{"formula": "InBiO2", "case": "(10-10) film, about 9 Å thick (on the ordered crystal's own axes), with Au for the outermost Bi", "xc": "r²SCAN", "remark": "doubtful", "DOS near EF (about ±0.2 eV) [states/eV per atom]": 0.161}
{"formula": "VSe2", "sg": "R-3m", "case": "on the lattice of TaSe2", "xc": "HSE06+D3(BJ)", "DOS near EF (about ±0.2 eV) [states/eV per atom]": 0.174, "spin polarization P close to the Fermi level [%]": 77.19, "highest spin magnetic moment among all atomic sites [Bohr magnetons]": 1.300}
{"formula": "MoPt2-type VPt2", "case": "biaxially strained by -0.75% in the (010) plane", "xc": "rev-vdW-DF2", "DOS near EF (about ±0.2 eV) [states/eV per atom]": 0.681, "average Fermi velocity [10⁵ m/s]": 4.747, "energy difference ΔE with respect to the unstrained lattice [meV/atom]": 1.710, "avg. in-plane stress (+ = tension) [GPa]": -2.662}
{"formula": "BaScAl", "sg": "P4/nmm", "xc": "HISS", "DOS near EF (about ±0.2 eV) [states/eV per atom]": 0.228}
{"formula": "Nb4ZnSnC2", "sg": "P-6m2", "case": "(11-20) surface, 7.9 Å film", "xc": "r²SCAN", "DOS near EF (about ±0.2 eV) [states/eV per atom]": 0.609}
{"formula": "Mo3Pt3Co2", "sg": "Pmm2", "case": "+3% [001]/[100] shear strain", "xc": "r²SCAN", "DOS near EF (about ±0.2 eV) [states/eV per atom]": 0.777, "spin polarization P close to the Fermi level [%]": -20.84, "highest spin magnetic moment among all atomic sites [Bohr magnetons]": 1.823}
{"formula": "Pt2AgAu", "sg": "P2/m", "case": "+2% biaxial strain in the (001) plane", "xc": "GGA-PBEsol", "DOS near EF (about ±0.2 eV) [states/eV per atom]": 0.576, "average Fermi velocity [10⁵ m/s]": 5.377, "avg. in-plane stress (+ = tension) [GPa]": 6.059}
{"formula": "LaSn", "sg": "Pm-3m", "xc": "PBEsol+U", "DOS near EF (about ±0.2 eV) [states/eV per atom]": 1.456, "average Fermi velocity [10⁵ m/s]": 3.761}
{"formula": "Y3Pd3CdPb2", "sg": "Amm2", "xc": "GGA-PBEsol", "DOS near EF (about ±0.2 eV) [states/eV per atom]": 0.599}
{"formula": "WAgCu", "case": "slab cut parallel to the (100) plane, ~11 Å thick", "xc": "HSE", "DOS near EF (about ±0.2 eV) [states/eV per atom]": 0.449}
{"formula": "B11 TiAu", "case": "biaxially strained by +2% in the (001) plane", "xc": "LDA+SOC", "DOS near EF (about ±0.2 eV) [states/eV per atom]": 0.577, "average Fermi velocity [10⁵ m/s]": 3.606}
{"formula": "MoGa", "sg": "Cmcm", "xc": "PBEsol+SOC", "DOS near EF (about ±0.2 eV) [states/eV per atom]": 0.831}